Within r2SCAN, harmonic, Zn3BeAl8O16 [I-42d] is found to have a ratio of the lowest phonon gap's upper edge to its lower (1 if there is no gap) by r2SCAN of 1, a zero-point energy by r2SCAN of 87.0 meV per atom and a vibrational entropy at 298 K by r2SCAN of 339 J/(mol K). Na2Mn2CrS6 [C2/m] was studied in r2SCAN, where its energy above hull equals 18 meV/atom, its cohesive energy equals 3.79 eV/atom, its states at Fermi level equals 0.30 per eV per atom, its unenhanced Sommerfeld coefficient equals 7.9 mJ/(mol K²) and its density equals 3.12 g/cm³. Within r2SCAN+U, Al3CrO6 [Pc] is found to have a vibrational entropy (50 K) of 1 J/(mol K), a vibrational entropy (100 K) of 11 J/(mol K), a vibrational entropy (200 K) of 56 J/(mol K), a vibrational entropy (298 K) of 110 J/(mol K), a vibrational entropy (600 K) of 247 J/(mol K) and a vibrational entropy (1000 K) of 365 J/(mol K). La6 Ni1 Sb2 [P-62m] was studied in r2SCAN+rVV10, where its energy above hull equals 38 meV/atom, its cohesive energy equals 4.74 eV/atom, its states at Fermi level equals 0.83 per eV per atom, its unenhanced Sommerfeld coefficient equals 17.55 mJ/(mol K²), its density equals 6.83 g/cm³ and its formation energy with spin-orbit coupling equals -0.760 eV/atom.